Compound	Symmetry	Case	Theory	Remark	Result
K6RuF12	R-3, No. 148	-	DFT-r2SCAN	-	closest Ru–F contact distance 1.87 Å; closest K–F contact distance 2.51 Å
BaCoNiP2	I-4m2	-	DFT-r2SCAN	-	P 3p electron count per atom (filled states) 4.1; P 3p-band center vs. EF (occupied states) -4.08 eV
KNi(CO3)2	R-3, No. 148	-	r2SCAN+U	-	formation energy per atom -1.53 eV per atom
Hf2ZrScNb4	Cmm2	2 + 2 superlattice	DFT-r2SCAN	-	calculated energy gap 0.00 eV
Co3Pt5	Cmmm, No. 65	-	DFT-r2SCAN	-	u_rms(Co) along a at 298 K 0.066 Å; root-mean-square displacement of cobalt atoms along b at 298 K 0.078 Å; rms displacement of Co along c at 298 K 0.076 Å; u_rms(Pt) along a at 298 K 0.066 Å; root-mean-square displacement of platinum atoms along b at 298 K 0.059 Å; rms displacement of Pt along c at 298 K 0.060 Å
CrO3	Ama2	electrons	r2SCAN + SOC	The electrons are so heavy that they may hop rather than move in bands, which the calculation assumes	Seebeck coefficient (1e+18 cm⁻³ doping, 300 K) -807 μV/K; Seebeck coefficient (1e+19 cm⁻³ doping, 300 K) -608 μV/K; Seebeck coefficient (1e+20 cm⁻³ doping, 300 K) -410 μV/K; Seebeck coefficient (1e+21 cm⁻³ doping, 300 K) -213 μV/K
RbAgNpTe3	Cmcm, No. 63	-	DFT-HSE06	-	calculated energy gap 1.29 eV
Cs2V5O13	I4mm, No. 107	-	r2SCAN+U	-	isochoric specific heat capacity (298 K) 0.508 J/g·K
Tl2(SeH)I	P2_1/m, No. 11	-	r2SCAN+rVV10	-	formation energy per atom -0.42 eV per atom
Rb3AcPu2O9	C2, No. 5	-	r2SCAN+U	-	energy above the convex hull 56 meV atom⁻¹; volumetric mass density 7.07 g/cm^3
Sm2Ti2O5S2	I4/mmm	Ti on Sm's site	r2SCAN with HSE06 band edges	further charges may be stable	PL FWHM (300 K, hole capture, initial charge 0) 0.43 eV
Rb2AgCl2F2	I4/mmm	-	DFT-HSE06	-	calculated energy gap 0.00 eV
RbCuRhCl6	C2, No. 5	-	r2SCAN+rVV10	-	average electron effective mass 19.00 m_e
BaTiF6	Cmme, No. 67	fixed BaZrF6 cell	DFT-r2SCAN	-	lowest ω_opt(Γ) (< 0 if imaginary) -179.2 cm^-1
HfC(100)/HfB2(0001), lattice match 3	-	-	r2SCAN+rVV10	-	separation work 3.43 J/m^2; d_min (film–substrate) 2.39 Å; work function difference (HfC minus HfB2) -0.698 eV
PdZn2In	P6_3/mmc, No. 194	-	DFT-r2SCAN	-	elastic constant C11 154 GPa; elastic constant C12 127 GPa; elastic constant C13 46.6 GPa; elastic constant C33 174 GPa; elastic constant C44 18.1 GPa
LaIn4SnS8	R3m, No. 160	-	r2SCAN+rVV10	-	cell volume per atom 26.0 Å³ per atom
Y5Ag2Sb	I4/mcm, No. 140	-	r2SCAN+rVV10	-	cell volume per atom 26.5 Å³ per atom
Cu2Ni	P-3m1, No. 164	-	DFT-PBEsol	-	cell volume per atom 10.9 Å³ per atom
SrMgB2O5	P2_1/c, No. 14	point defect V_Sr, growth conditions giving the lowest defect formation energy	r2SCAN with HSE06 band edges	further charges may be stable	E_f(q = -1, EF = E_VBM) 5.34 eV; E_f(q = -2, EF = E_VBM) 7.76 eV
KYbO2	P6_3/mmc, No. 194	-	r2SCAN shifted to the HSE06 gap	-	real part of the refractive index at 589 nm with the electric field perpendicular to c 1.77; refractive index n in the crystallographic c direction at λ = 589 nm 1.69
Nb6Mo	C2/m, No. 12	-	DFT-r2SCAN	-	Nb 4d projected DOS at the Fermi level (states/eV per Nb atom) 1.06; Mo 4d projected DOS at the Fermi level (states/eV per Mo atom) 0.72
NaGe6As6	C2/m, No. 12	-	DFT-r2SCAN	-	mean Bader effective charge QB of Na 0.85 e; mean Bader effective charge QB of Ge 0.31 e; mean Bader effective charge QB of As -0.46 e
LaMg2Ni	Cmcm, No. 63	-	DFT-r2SCAN	-	principal EFG component Vzz at the La site -4.86 ×10²¹ V/m²; η of the EFG at La 0.01; abs(CQ) for La 24.2 MHz; frequency of the uppermost La NQR line 5.19 MHz; principal EFG component Vzz at the Mg site -0.60 ×10²¹ V/m²; η of the EFG at Mg 0.90